HSEsol gives CrAs in Pnma a spin moment of Cr of 3.01 μB and a spin moment of As of 0.00 μB. When it is measured, the ordered moment is 1.7 μB (MnP type, for Cr, double helical order).

PBE+D3 predicts that monoclinic CrP<sub>4</sub> (chromium tetraphosphide) in #15 has a spin moment of Cr of 0.00 μB.

HSE06 hybrid DFT gives rhombohedral Cr<sub>2</sub>(SO<sub>4</sub>)<sub>3</sub> (chromic sulfate) in #148 a spin moment of Cr of 2.44 μB.

optB86b-vdW predicts that cubic spinel cadmium chromite has a spin moment of Cr of 2.37 μB.

LAK predicts that Cr3Si in Pm-3n has a spin moment of Cr of 2.16 μB.

DFT-LDA predicts that monoclinic chromium monosulfide has a spin moment of Cr of 1.32 μB. In the lab, it shows an ordered moment of 3.4 μB (for Cr, 77 K).